First-principles data

formula & space group & functional & remark & result \\
\hline
VRh2Ga & Fm-3m & r2SCAN+SOC & other calculations of this phase find no net moment & total magnetic moment per formula unit 1.96 μB \\
NaLaCo4P4 & P4/mmm & r2SCAN & - & total magnetic moment 2.39 μB per formula unit \\
CeOsIr & Imma & r2SCAN & - & net magnetic moment 0.00 μB per formula unit \\
KRh2O4 & Pmmn & r2SCAN & the magnetic order is undecided & total spin moment 0.03 μB/formula unit \\
PdIn15Se16S8 & P1 & r2SCAN+rVV10 & the magnetic order is undecided & magnetic moment per formula unit 1.00 μB \\
LiNi3 & Pm-3m & r2SCAN & - & net magnetic moment 1.61 μB per formula unit \\
TlC3F & R-3m & r2SCAN+rVV10 & - & magnetic moment 0.00 μB/formula unit \\
BaPt & Pnma & r2SCAN & - & magnetic moment 0.00 μB per formula unit \\
DyCuSn & P63mc & PBEsol & other calculations of this phase find no net moment & total magnetic moment 4.82 μB/formula unit \\
ScPd3Sn & Cmcm & r2SCAN & - & magnetic moment per formula unit 0.00 μB \\
ZnNi3B4O10 & P1 & r2SCAN+U & - & net moment m per formula unit 0.00 μB \\
MnIr3 & P4/mmm & HSE06 & not the ground state & net moment per formula unit 0.00 μB \\